With HSE06 with spin–orbit coupling, we obtain for electrons in AgAlO2 (P63/mmc) a peak thermoelectric power factor per relaxation time at 300 K of 4.2 ×10¹⁰ W/(m K² s), a peak thermoelectric power factor per relaxation time at 600 K of 12 ×10¹⁰ W/(m K² s) and a peak thermoelectric power factor per relaxation time at 900 K of 20 ×10¹⁰ W/(m K² s). With r²SCAN, we obtain for TaSiN3 (P21/c) a net magnetic moment μ of 0.00 μB per atom. Calculations on Mg2Zn3Se5 (No. 139) with MACE-MPA-0 (machine-learned potential) yield a bulk modulus K of 67 GPa. Calculations on Ag8Bi2Sb (No. 12) with GGA-PBEsol yield a mean atomic volume of 20.7 Å3/atom. With r²SCAN+rVV10, we obtain for Y8InSe4 (No. 87) a real part of the dielectric function at 633 nm of 0.44 and an absorptive part ε_2 of the complex permittivity for 633 nm light of 12. With r²SCAN+rVV10, we obtain for BaCu2Te2Se6 (P-1) a pressure derivative of the band gap of -103 meV/GPa, a calculated slope of E_g versus the natural logarithm of volume of 2.25 eV, a calculated rate of change of the minimum vertical gap with the natural logarithm of volume of 1.47 eV and an inverse volume compressibility of 21.7 GPa. Calculations on C6H11Cd2Cl5N2O3 (No. 2) with r²SCAN+rVV10 yield an elastic tensor component C44 of 8.0 GPa, an elastic tensor component C55 of 4.3 GPa, an elastic tensor component C66 of 7.0 GPa, an elastic tensor component C14 of 2.1 GPa, an elastic tensor component C15 of 1.1 GPa and an elastic tensor component C16 of -1.5 GPa. Calculations on Li4Mn3Sb(PO4)4 (No. 1) with r²SCAN+U yield a Sb local moment of -0.10 Bohr magnetons. Calculations on Tl5ScS4 (C2/m) with r²SCAN+rVV10 shifted to the HSE06 gap yield a calculated onset–gap separation (E_onset − E_gap) of 1.28 eV, a lowest photon energy with direct absorption coefficient α_dir ≥ 10 μm⁻¹ of 2.23 eV, a 589 nm absorption coefficient due to k-conserving transitions of 2.7 per μm and an ideal PCE at 0.5 μm absorber thickness (direct transitions only) of 5.8 %. With HSE06 with spin–orbit coupling, we obtain for hole carriers in BiAsTe3 (No. 11) a peak thermoelectric power factor per relaxation time at 300 K of 18 ×10¹⁰ W/(m K² s), a peak thermoelectric power factor per relaxation time at 600 K of 33 ×10¹⁰ W/(m K² s) and a peak thermoelectric power factor per relaxation time at 900 K of 40 ×10¹⁰ W/(m K² s). Calculations on the Ni(110) [Fm-3m]/GaSb(110) [F-43m] interface with r²SCAN+rVV10 (remark: this method failed a lab check: work of separation) yield an interface separation energy of 2.95 J/m2. Calculations on Mg2CdHgTe4 (No. 6) with SevenNet-0 (machine-learned potential) yield a mean atomic volume of 36.7 Å3/atom. Calculations on V2Co2GaSb (No. 122) with r²SCAN yield a square root of the c-axis mean-square displacement (MSD) of Sb at 298 K of 0.063 angstrom and an rms thermal displacement of Sb atoms normal to the c axis at 298 K of 0.060 angstrom. With DFT-LDA, we obtain for Te incorporated on the Nb sublattice in ilmenite-type LiNbO3 (1 in 8) a net spin magnetisation per cell of 0.999 Bohr magnetons and a maximum site-projected spin moment of 0.166 Bohr magnetons. Calculations on amorphous As38Ge31Se31 with r²SCAN+rVV10 (remark: a learned potential made the glass; this method failed its lab check; its conductivities tend to be low) yield a κ_AF(600 K) of 0.191 W/(m K). With HSE, we obtain for BeB38As38Te (No. 143) a net magnetic moment μ of 0.00 μB per atom. Calculations on Ta11CdSe24 (P31m) with rev-vdW-DF2 yield a mean density of states in a window of roughly ±0.4 eV centred on E_F of 0.636 states/eV per atom. With r²SCAN, we obtain for Ho2RhGe2 (No. 12) a reflectivity for light of wavelength 450 nm of 43 %, a reflectivity for light of wavelength 550 nm of 43 %, a reflectivity for light of wavelength 633 nm of 47 % and a reflectivity for light of wavelength 650 nm of 47 %. With r²SCAN, we obtain for Mn3Rh (No. 139) an imaginary part of the interband dielectric function at 3 eV of 19 and an imaginary part of the interband dielectric function at 5 eV of 7.7. With r²SCAN+rVV10, we obtain for BaEuAu2As2 (No. 164) a magnitude of the Eu spin magnetic moment with spin-orbit coupling of 6.79 Bohr magnetons and a net spin moment with SOC of 6.91 μB per formula unit. With r²SCAN, we obtain for Na2ZrF6 (No. 162) a formation energy from the elements of -3.63 eV atom⁻¹. Calculations on CuSc5Te8 (No. 216) with r²SCAN+rVV10 yield an average on-site force constant of Cu of 53 N/m, an average on-site force constant of Sc of 105 N/m and an average on-site force constant of Te of 94 N/m. With r²SCAN, we obtain for RhPdPt6 (No. 123) a density of states at the Fermi level with spin-orbit coupling of 1.43 per eV per atom. Calculations on C incorporated on the Ga sublattice adjacent to F incorporated on the N sublattice in α-GaN with r²SCAN yield a pairing energy (positive means attraction) for C_Ga⁺ + F_N²⁺ → (C_Ga–F_N)³⁺ of 1.08 eV and a pairing energy (positive means attraction) for C_Ga⁺ + F_N⁺ → (C_Ga–F_N)²⁺ of 1.84 eV. With GGA-PBEsol, we obtain for SrCaHgP2 (No. 36) a mean atomic volume of 24.0 Å3/atom. With r²SCAN+rVV10, we obtain for C22H38O6 (P1) a d_NN(H–O) of 0.98 angstrom, a d_NN(C–H) of 1.08 angstrom and a d_NN(C–O) of 1.41 angstrom. With r²SCAN+rVV10, we obtain for C8H6BrNS2 (No. 4) a bulk modulus K of 13 GPa. With r²SCAN+rVV10, we obtain for (NH4)2Cu3(PO3F)4 (No. 14) an effective mass of holes in the b direction of 4.8 mₑ and a m*_h,∥c of 20 mₑ. With r²SCAN, we obtain for BaPdV2O8 (No. 147) (at 600 K) a κ_L along a of 1.7 W/(m K), a lattice thermal conductivity along the b axis of 1.7 W/(m K) and a LTC along the c-axis of 1.2 W/(m K). With r²SCAN+rVV10, we obtain for NpOCl3 (No. 136) a net magnetic moment μ of 0.00 μB per atom. With r²SCAN with spin–orbit coupling, we obtain for Cd4ZnTe5 (No. 160) (remark: The undoped crystal's own electrons and holes change the coefficient by 10 μV/K or more up to 10¹⁸ per cm³ at 900 K, and the second set's often at heavier doping and lower temperature too. Those values hang on the gap, and on giving electrons and holes the same relaxation time. r2SCAN usually makes a gap too narrow. HSE06 gives these bands a gap of 1.28 eV) an undoped electrical conductivity over relaxation time at 600 K of 0.00034 ×10¹⁸ per Ω m s and an undoped electrical conductivity over relaxation time at 900 K of 0.013 ×10¹⁸ per Ω m s. Calculations on C12H10CuN4O4 (No. 14) with r²SCAN+rVV10 yield a mean atomic volume of 9.7 Å3/atom.